{"formula": "orthorhombic MoMnTeO6", "sg": "#18", "xc": "r2SCAN+U+rVV10 and HSE06", "static dielectric constant κ": 17.1}
{"formula": "monoclinic MoScSr2O6", "sg": "#14", "xc": "r2SCAN+U and HSE06", "static dielectric constant κ": 32.5}
{"formula": "monoclinic AlInSTe", "sg": "#6", "case": "biaxially strained by -0.5% in the (001) plane", "xc": "PBEsol", "static dielectric constant κ": 21.9}
{"formula": "tetragonal AgYTe2", "sg": "#113", "xc": "r2SCAN and r2SCAN+rVV10", "static dielectric constant κ": 17.2}
{"formula": "tetragonal InCd2NaS4", "sg": "#121", "xc": "r2SCAN", "static dielectric constant κ": 8.1}
{"formula": "orthorhombic CsHO", "sg": "#36", "xc": "r2SCAN", "static dielectric constant κ": 11.7}
{"formula": "monoclinic InTlRbCsO4", "sg": "#10", "xc": "PBEsol", "static dielectric constant κ": 14.4}
{"formula": "triclinic PdBaF5", "sg": "#2", "xc": "r2SCAN", "static dielectric constant κ": 8.6}
{"formula": "tetragonal HfBa2Se4", "sg": "#139", "xc": "r2SCAN and r2SCAN+rVV10", "static dielectric constant κ": 34.8}
{"formula": "trigonal CdMg3O4", "sg": "#156", "xc": "PBEsol", "remark": "doubtful", "static dielectric constant κ": 7.1}
{"formula": "orthorhombic SnSr3Se4", "sg": "#65", "xc": "PBEsol", "static dielectric constant κ": 23.0}
{"formula": "In2O3", "sg": "R-3", "case": "+2.25% shear strain between [11-20] and [1-100]", "xc": "r2SCAN", "static dielectric constant κ": 11.3}